With MACE-MPA-0+D3(BJ) (machine-learned potential), we obtain for Ca2I2O (Cmmm) a conventional cell volume (10 atoms) of 258.2 Å³ and a volume per atom of 25.82 Å³. With r2SCAN, we obtain for RbInMo2O8 (rubidium indium molybdate) (P-3m1) a volume of the conventional unit cell (12 atoms) of 225.4 Å³. With LDA, we obtain for Ta3WO8 (P2/m) a volume of the unit cell (12 atoms) of 134.8 Å³. With r2SCAN+rVV10, we obtain for AgHg2InS4 (I-42m) a unit cell volume of 398.6 Å³ and a number of atoms in the cell of 16. Calculations on Y2Co2IrB6 (Cmmm) with r2SCAN yield a unit cell volume (Z = 2) of 237.8 Å³. Calculations on Ca2AuGaO4 (P4/mmm) with MACE-MPA-0 (machine-learned potential) yield a unit-cell volume (8 atoms) of 108.2 Å³ and a volume per atom of 13.53 Å³. Calculations on AuRhScZn (Pmmm) with PET-MAD-S 1.6 (machine-learned potential) yield a unit-cell volume (Z = 1) of 63.53 Å³. Calculations on Co7Ge2 (C2/m) with r2SCAN yield a unit-cell volume of 205.9 Å³ and a number of formula units Z of 2. Calculations on BaCsPdS7 (Cm) with r2SCAN+rVV10 yield a unit cell volume (40 atoms) of 1071 Å³. Calculations on F7Mn6O5 (P1) with r2SCAN+U yield a unit-cell volume of 205.9 Å³ and a number of formula units Z of 1. Calculations on Pt2CuAl (Cmmm) with TM yield a unit cell volume of 109.0 Å³ and a number of formula units Z of 2. Calculations on SrMnO4 (P21/c) with r2SCAN+U yield a cell volume (Z = 4) of 341.8 Å³. Calculations on Ge4SSe3Sn4Te4 (Pm) with PBEsol yield a unit cell volume of 416.6 Å³ and a number of atoms in the cell of 16. Calculations on C10H10F6N2Ti (Ibam) with r2SCAN+rVV10 yield a volume of the conventional unit cell of 1061 Å³, a number of formula units Z of 4 and a volume per atom of 9.150 Å³. With rVV10, we obtain for Mo2TiTe6 (R-3) a unit cell volume (hexagonal axes) of 729.2 Å³ and a number of atoms in the cell of 27. Calculations on Co2FeO6Rb5 (I-42d) with PBE+U yield a conventional cell volume (56 atoms) of 1140 Å³.